First-principles data

terbium iron silicide (TbFe4Si2) [Pmn21] | PBE | conventional cell volume 190.4 Å³ | number of formula units Z 2
intermetallic MnFe2Sn [Fm-3m] | r2SCAN (remark: not the ground state; doubtful) | conventional cell volume (Z = 4) 225.2 Å³
TiPtSi [P-62m] | PBEsol | conventional cell volume 131.4 Å³ | number of atoms in the cell 9
V8Se3S [I4mm] | r²SCAN+D3(BJ) | conventional cell volume (24 atoms) 364.2 Å³
intermetallic Li3AlCu12 [Im-3m] | SevenNet-l3i5 (machine-learned potential) | conventional cell volume 387.6 Å³ | number of atoms in the cell 32
intermetallic WMnFeZn [F-43m] | OFR2 | conventional cell volume (Z = 4) 195.6 Å³ | volume per atom 12.23 Å³
silver palladium lead oxide (Ag2PdPbO4) [I-4m2] | AM05 | conventional cell volume 214.9 Å³ | number of atoms in the cell 16
lanthanum vanadium oxide (La3VO6) [Cmc21] | r²SCAN+U | conventional cell volume 640.4 Å³ | number of atoms in the cell 40